Simulation summary

1. Be in P63/mmc, no. 194: PBEsol c33 382.6 GPa, c44 168.2 GPa, VRH Poisson's ratio 0.055, isotropic aggregate VP 13.23 km/s, polycrystalline transverse sound velocity 9.076 km/s, Debye temperature derived from elastic moduli 1480 K; vs expt.: C33 336.4 GPa (hcp, single crystal, 298 K), C44 162.5 GPa (hcp, single crystal), Poisson's ratio 0.05 (293 K), longitudinal speed of sound 12720 m/s (hcp, 293 K), transverse speed of sound 8880 m/s (293 K), Debye temperature 1440 K (calorimetric, low-temperature limit)